First-principles data

Ni2SiO4 in Fd-3m was studied in r2SCAN+U, where its unit cell volume equals 523.0 Å³ and its number of formula units Z equals 8. W₃PN₂ in R32, No. 155 was studied in DFT (r2SCAN), where its unit cell volume (hexagonal axes) equals 214.7 Å³ and its number of formula units Z equals 3.